Calculations on Na2ZnO2 in P21/c, monoclinic with r²SCAN yield a volume of the unit cell of 257.8 Å³ and a number of formula units Z of 4.
Calculations on V4Si3Sb5 in P-4m2 with GGA-PBE yield a unit cell volume of 211.9 Å³, a number of formula units Z of 1 and a volume per atom of 17.66 Å³.